DFT results

r²SCAN gives the (100) surface of tetragonal ordered Zr₀.₅Ti₁.₅Cu [P4mm] (terminated by ZrTiCu over Ti₂Cu) a work function of 3.39 eV. r²SCAN gives the (131) surface of monoclinic Pt₄Ir₄W₃Ta [C2/m] a work function of 5.11 eV. HSE06 gives the (101) surface of tetragonal Zn₂Ni₃W [P4/mmm] (t_film = 7.7 Å) a work function of 4.39 eV. HSE06 gives the (100) surface of CaMnRuGe2 [I-4m2] (6.0 Å film) a work function of 4.02 eV. HISS gives the (100) surface of orthorhombic Pd₃Se₂ [Cmcm] (t_film = 7.1 Å) a work function of 5.24 eV. r²SCAN gives the (111) surface of CsCl-type RhSc (terminated by Rh over Sc) a work function of 4.11 eV. r²SCAN predicts that the (0001) surface of Ti3N [R-3c] (ending in N over 3 Ti) has a work function of 4.47 eV. HSE06 predicts that a (110) film of CoPt5 (about 8 Å thick ({100} on the underlying cubic axes), with Ni for the outermost Co) has a work function of 5.41 eV. r²SCAN gives the (110) surface of half-Heusler CoNbSb a work function of 4.30 eV. MVS predicts that the (100) surface of monoclinic InAu₄Pd [C2/m] (t_film = 17.4 Å) has a work function of 4.62 eV. r²SCAN predicts that the (110) surface of tetragonal BeLa₃N₃ [P4/mmm] has a work function of 1.84 eV. r²SCAN predicts that the (100) surface of monoclinic Ir₂Tb₂Si [C2/c] has a work function of 3.33 eV. r²SCAN predicts that the (100) surface of ErIr2Si2 [I4/mmm] (4.0 Å film) (remark: doubtful) has a work function of 4.55 eV. HSEsol gives the (100) surface of HfPtNiZn [I-4m2] (5.9 Å film) a work function of 4.18 eV. HISS gives the (112̄0) surface of rhombohedral Sn₂Pd₃Sc₂ [R3m] (t_film = 9.1 Å) a work function of 4.03 eV. r²SCAN gives the (310) surface of Cr3Si-type PtMo₃ a work function of 4.44 eV. r²SCAN+rVV10 gives the (001) surface of tetragonal Bi₂ZnSr [I4/mmm] (terminated by 2 Bi over Sr) a work function of 4.98 eV. r²SCAN predicts that the (100) surface of beta-AlAu₂ (terminated by 2 Au over Au, 2 Au and 2 Al) has a work function of 4.92 eV. r²SCAN gives the (110) surface of tetragonal NiO₂ (nickel dioxide) [P4₂/mnm] a work function of 7.35 eV. r²SCAN gives the (211) surface of filled skutterudite Ru₄BaSb₁₂ (terminated by Sb over Sb and Sb) a work function of 4.77 eV. r²SCAN gives the (001) surface of tetragonal MnBaGe [P4/nmm] (terminated by Ba over Ge) a work function of 1.83 eV. MVS gives a sheet of Ni2AsSe2 (two layers, turned 180°, Se over Se) a work function of 5.68 eV. r²SCAN predicts that the (010) surface of orthorhombic PdBa [Cmcm] has a work function of 2.05 eV. r²SCAN gives the (100) surface of HoCu4Ag [F-43m] (ending in Ag over 2 Cu) a work function of 4.27 eV.